Formula; Space group; Case; Functional; Result
Cs2NbCl6; Fm-3m; -; r²SCAN+rVV10 shifted to the HSE06 gap; "long-wavelength refractive index 1.91; ε_inf 3.64; refractive index n (λ = 589 nm) 1.63; direct absorption onset at α = 1 μm⁻¹ 1.70 eV; computed absorption onset energy minus bandgap 0.11 eV; direct absorption onset at α = 10 μm⁻¹ 1.70 eV"
VPaLiO5; C2/c; -; hybrid DFT (HSE06); "computed direct gap Eg^dir 2.25 eV; computed band-gap energy (incl. SOC) 2.26 eV"
Bi4Ba3O12; Im-3m; neutral vacant oxygen site; DFT (r2SCAN); vacancy-induced Δμ_tot 0.00 Bohr magnetons
barium indate (100)/InGaSb2 (112) [zincblende (110)]; -; -; r²SCAN+rVV10 with HSE06 band edges; "valence band step from the substrate to the film -1.89 eV; conduction band step from the substrate to the film 0.17 eV"
MoNbN2; R-3m; under 9 GPa; DFT (r2SCAN); V/N 10.2 Å³/atom
Ge2SiSe4; P2_1/c; -; r²SCAN+rVV10 shifted to the HSE06 gap; "long-wavelength refractive index 2.95; ε_inf 8.73; refractive index n (λ = 589 nm) 3.38; birefringence Δn at long wavelengths 0.287; birefringence at 589 nm 0.430; direct absorption onset at α = 1 μm⁻¹ 2.28 eV"
AlGeSe; R-3m; -; DFT (r2SCAN); band gap Eg neglecting spin-orbit coupling (r2SCAN) 1.12 eV
EuHfP2O8; C2/m; -; DFT (r2SCAN); "depth of the other spin channel's band edge below the valence band maximum 4.56 eV; opposite-spin conduction band edge above the CBM 0.10 eV"